DFT results

orthorhombic RuV3 [Immm] by r2SCAN -> electron-phonon interaction constant lambda 0.323, electron MFP at 300 K 10.32 nm
monoclinic Ag2Al3Ti [Pm], constrained to the TiCu2Al3 lattice by r2SCAN -> electron-phonon interaction constant lambda 0.226, electron MFP at 300 K 14.61 nm
tetragonal Ir4Sc3Ti [P4/mmm] by PBEsol (remark: doubtful) -> electron-phonon interaction constant lambda 0.281